| formula | space group | functional | result |
|---|---|---|---|
| FrScPo$_2$ | P6$_3$/mmc, #194 | r2SCAN+rVV10 | formation energy relative to the convex hull 0.0 meV atom⁻¹; volumetric mass density 7.34 g/cm^3; formation energy with SOC -1.086 eV atom⁻¹ |
| Ba2BiFeS5 | Pnma | r2SCAN+rVV10 | formation energy relative to the convex hull 0.0 meV atom⁻¹; atomization energy per atom 4.49 eV atom⁻¹; volumetric mass density 4.89 g/cm^3; formation energy with SOC -1.420 eV atom⁻¹ |